DFT results

With PBE0, we obtain for AlAsS4 (I-4) a calculated band gap of 3.6 eV.

With HSE06+D3, we obtain for C2F3N (Cmc21) (at 3 GPa) a calculated band gap of 8.7 eV.

Calculations on MoLiFr2I6 (Fm-3m, no. 225) with r2SCAN+U+rVV10 yield a calculated band gap of 1.8 eV.

Calculations on PuFePb2O8 (Cmmm, no. 65) with r2SCAN meta-GGA yield a calculated band gap of 0.7 eV.

Calculations on MgAl2Se2S2 (C2) (1 + 1 superlattice) with v2-sregTM yield a calculated band gap of 3.1 eV.

With r2SCAN meta-GGA, we obtain for YTb2Li3S6 (C2/m, no. 12) (remark: 4f levels left out) a calculated band gap of 2.3 eV.

With r2SCAN meta-GGA, we obtain for La3Ir (Pnma) a calculated band gap of 0.0 eV.

Calculations on HfGeS2 (R-3m, no. 166) with DFT-LDA yield a calculated band gap of 0.0 eV.

With r2SCAN+U, we obtain for CeLiCs2Cl6 elpasolite a calculated band gap of 2.1 eV.

Calculations on TlH4Cl (C2/m, no. 12) with r2SCAN+rVV10 yield a calculated band gap of 3.3 eV.

With r2SCAN+SOC, we obtain for Ga2PtRhTi2 (P-6m2, no. 187) a calculated band gap of 0.0 eV.

With r2SCAN+U, we obtain for Cr3FeZn2O8 (R-3m, no. 166) a calculated band gap of 2.2 eV.

With HSE06 hybrid DFT, we obtain for Cs3NiF7 (P4/mbm) a calculated band gap of 2.8 eV.

With optB88-vdW, we obtain for AlMg2Si2 (Immm, no. 71) a calculated band gap of 0.0 eV.

With HSE06 hybrid DFT, we obtain for Sr2AuIn3 (Cm) a calculated band gap of 0.0 eV.

Calculations on rruffite (Ca2Cu(AsO4)2·2H2O) with HSE06 hybrid DFT yield a calculated band gap of 4.4 eV.

Calculations on AgNCO (P21/m) (at 4.5 GPa) with GW (G0W0@PBE) yield a calculated band gap of 4.8 eV.

Calculations on Cs2PtSb2 (Cmcm) with HSE06 hybrid DFT yield a calculated band gap of 1.3 eV.

Calculations on a slab cut parallel to the (111) plane of VK2Br6 (thickness: approx. 12 Å, indexing: ordered cell) with DFT-LDA yield a calculated band gap of 0.0 eV.

Calculations on ZrAg3NaSe4 (P-43m, no. 215) (+2% biaxial strain parallel to (111)) with HSE06 hybrid DFT yield a calculated band gap of 2.1 eV.

With HSE06 hybrid DFT, we obtain for GaYMgO4 (Imma, no. 74) (using the MgScGaO4 cell parameters) a calculated band gap of 4.9 eV.

With HSE06 hybrid DFT, we obtain for TiSnAg2S4 (Pmn2_1, no. 31) a calculated band gap of 1.8 eV.

Calculations on Al10IrCu (Pmmm, no. 47) with v2-sregTM yield a calculated band gap of 0.0 eV.

With optB86b-vdW, we obtain for Ni2Si (Fm-3m) (on the lattice of Pd2Si) a calculated band gap of 0.0 eV. Experimentally, unstrained Ni2Si (Pnma) has a band gap of 0 eV (metallic, no gap).